[r2SCAN+rVV10] Zn₂SnSe₄ (I-42m, no. 121): bulk modulus = 40 GPa
[HSEsol] CsKS (P4/nmm, no. 129), (100) slab, 10.1 Å thin film: surface ionization energy = 3.44 eV
[a learned potential] a-LaSiAlOx (La:Si:Al = 40:35:25): mass density (ρ) = 4.260 g/cm^3, atom density = 69.370 atoms/nm³, mean cationic coordination number = 5.333
[r2SCAN+rVV10] MgCd₇Te₈ (F-43m, no. 216): magnetic moment per atom = 0.00 μB per atom
[r2SCAN+rVV10] PdSi(111)/AgInO₂(01-12) stack (remark: this method failed a lab check: work of separation): work of separation = 1.89 J/m2
[r2SCAN+rVV10 with HSE06 band edges] Hg2GeSiAs4 (I-4), Si vacancy, in the growth that favours it most: ΔEf(q = +2) with the Fermi energy at the VBM = 1.47 eV, ΔEf(q = 0) with the Fermi energy at the VBM = 1.04 eV, ΔEf(q = -1) with the Fermi energy at the VBM = 1.39 eV, ΔEf(q = -2) with the Fermi energy at the VBM = 1.89 eV
[DFT-HSE06] a-SiNO (atomic ratio Si:N:O = 40:40:20), Br substitutional on N (Br_N), mean across sites (remark: this method failed its lab check in oxides; a learned potential made the glass; only 1 of 6 sites gave a value): Hubbard correlation energy U_eff of the center with charge +1 = -0.02 eV
[DFT-r2SCAN] YNiGa₄ (Cmcm, no. 63): mean atomic volume = 16.8 Å³/atom
[DFT-r2SCAN] In₆IrO₁₂ (R-3, no. 148), at 300 kelvin: upper cut-off frequency enclosing 50% of the integrated spectral thermal conductivity κ(ω) for 100 nm grains = 60 1/cm, upper cut-off frequency enclosing 90% of the integrated spectral thermal conductivity κ(ω) for 100 nm grains = 213 1/cm
[DFT-HSE06] Sr2MnGe2O7 (P-421m): high-frequency relative permittivity = 2.93, refractive index n = 1.71, birefringence = 0.005, reflectivity below the band gap = 0.069, electronic part of the polarisability (αel) = 17.1 Å³ per formula unit
[CHGNet 0.3.0 (machine-learned potential)] CoCuO₃ (C2/m, no. 12): lowest optical phonon frequency at Γ (imaginary shown as negative) = 55.36 1/cm
[r2SCAN+U] NiV₂Te₂O₁₀ (P-1, no. 2): single-crystal elastic constant C44 = 62.9 GPa, single-crystal elastic constant C55 = 59.4 GPa, single-crystal elastic constant C66 = 46.9 GPa, single-crystal elastic constant C14 = 14.9 GPa, single-crystal elastic constant C15 = 0.2 GPa, single-crystal elastic constant C16 = -0.8 GPa
[r2SCAN+rVV10 shifted to the HSE06 gap] SrSe3 (P-421m): n(E ⊥ c) at 589 nm = 3.34, index of refraction along c at a wavelength of 589 nm = 3.16
[r2SCAN+rVV10] C4H5N5O4 (Pc): mh* (⊥ bc plane) = 1.9 m0, b-axis hole mass mh,b = 2.9 m0, c-axis hole mass mh,c = 5.9 m0
[r2SCAN shifted to the HSE06 gap] Sc3NpS6 (P21/m): calculated onset–gap separation (E_onset − E_gap) = 0.15 eV, photon energy hν at the 10 per micron onset of direct absorption = 2.61 eV, direct absorption coefficient at 589 nm = 4.1 per μm, ideal solar cell efficiency for a 0.5 μm thick absorber with direct absorption only = 26.2 %
[r2SCAN+rVV10 shifted to the HSE06 gap] C₁₃H₁₅NO₂ (P-1, no. 2): static index of refraction (electronic only) = 1.78, high-frequency relative permittivity = 3.18, optical constant n at 589 nm = 1.84, birefringence in the long-wavelength limit = 0.324, birefringence at 589 nm = 0.388, νd = 18
[DFT (LDA)] Sr₂VO₃ (C2/m, no. 12): largest local magnetic moment (spin contribution) = 2.171 μ_B
[r2SCAN shifted to the HSE06 gap] Ag₅Bi₂F₁₂ (C2/m, no. 12): calculated onset–gap separation (E_onset − E_gap) = 0.04 eV, photon energy hν at the 10 per micron onset of direct absorption = 1.49 eV, ideal solar cell efficiency for a 0.5 μm thick absorber with direct absorption only = 31.8 %
[r2SCAN with spin–orbit coupling] In₃SiF₇ (Cm, no. 8), p-type transport: (S²σ/τ)_max at T = 300 K = 18 ×10¹⁰ W/(m K² s), (S²σ/τ)_max at T = 600 K = 32 ×10¹⁰ W/(m K² s), (S²σ/τ)_max at T = 900 K = 42 ×10¹⁰ W/(m K² s)
[DFT-PBEsol] chalcopyrite ZnSiP2 (I-42d): max. Γ phonon freq. (computed cell) = 483.0 1/cm
[PET-OMAD-S (machine-learned potential)] Cd₂Be₄Se₅S (P1, no. 1): mean atomic volume = 19.5 Å³/atom
[DFT (LDA)] Cs₂InCl₅ (P4/mmm, no. 123): E_form = -1.85 eV per atom
[DFT-r2SCAN] SrCaZnP₂ (Cmc2₁, no. 36): shear modulus = 36.1 GPa, Young's modulus E = 88.8 GPa, Poisson ratio (ν) = 0.23, calculated density = 3.63 g/cm^3, incompressibility K = 52.7 GPa, elastic anisotropy (universal index) = 0.66
[r2SCAN shifted to the HSE06 gap] yttrium disulfide (P2₁/c, no. 14): calculated onset–gap separation (E_onset − E_gap) = 1.62 eV, photon energy hν at the 10 per micron onset of direct absorption = 2.81 eV, direct absorption coefficient at 589 nm = 0.030 per μm, ideal solar cell efficiency for a 0.5 μm thick absorber with direct absorption only = 3.7 %
[DFT-HSE06] a-LaSiO (atomic ratio La:Si:O = 18.2:18.2:63.6), Yb substitutional on La (Yb_La), mean across sites (remark: this method missed its lab check; a learned potential made the glass; only 2 of 6 sites gave a value): vertical charge transition level above the VBM, charge +1 to 0 = 2.36 eV, energy separation from the vertical +1 → 0 level up to the conduction band edge = 3.56 eV
[DFT-r2SCAN] Ba₂Zn₃Ga₄Ge (P-4m2, no. 115): dip position in the reflection spectrum = 540 nm, dip reflectivity R_dip = 54 %
[DFT-HSE06] orthorhombic CaZrO3 (Pnma): a-axis lattice thermal conductivity at 300 K (BTE, HSE06) = 3.98 W/mK, lattice contribution to the thermal conductivity along b at 300 K (Boltzmann transport, HSE06 hybrid functional) = 4.64 W/mK, c-axis lattice thermal conductivity at 300 K from the Boltzmann transport equation with HSE06 = 4.52 W/mK, phonon mean free path at which the normalized cumulative κL reaches 0.5 (BTE with HSE06, T = 300 K) = 24.2 nm, directionally averaged lattice thermal conductivity κL of the isotopically pure crystal at 300 K from the HSE06 phonon BTE = 4.41 W/mK, fraction of the scattering of heat-carrying phonons arising from four-phonon (4ph) processes in an HSE06 Boltzmann transport calculation at 300 K = 14.7 %; vs measured: thermal conductivity = 4.6 W/(m K) (commercial dielectric ceramic grade)
[r2SCAN+U] Ag4Ni3Sb2O10 (C2/m), at 600 K: upper cut-off frequency enclosing 50% of the integrated spectral thermal conductivity κ(ω) for 100 nm grains = 95 1/cm, upper cut-off frequency enclosing 90% of the integrated spectral thermal conductivity κ(ω) for 100 nm grains = 227 1/cm
[r2SCAN+U] HgPu₂F₇ (P-1, no. 2): magnetic moment per atom = 0.90 μB per atom
[DFT-r2SCAN] Ca₂Pd₆B (P4/mmm, no. 123): unscreened plasma energy of the conduction electrons = 3.42 eV, minimum principal-axis bare plasma energy ħω_p,min = 3.35 eV, quasi-static Q_LSPR (−ε1/ε2) at 633 nm = 0.04, percentage of solar radiation absorbed by an opaque slab = 44 %, light transmittance τv of a 10 nm layer = 23 %, width of the photon-energy range with hyperbolic dispersion = 0.00 eV
[DFT-HSE06] TlCu2ZrCl8 (P-1): calculated minimum direct band gap = 1.04 eV, calculated electronic band gap Eg with SOC included = 0.96 eV
[r2SCAN+rVV10] Y₄BiSb₂As (P2/m, no. 10): mean net atomic charge of Y from Bader analysis = 1.75 e, mean net atomic charge of Bi from Bader analysis = -1.66 e, mean net atomic charge of Sb from Bader analysis = -1.74 e, mean net atomic charge of As from Bader analysis = -1.86 e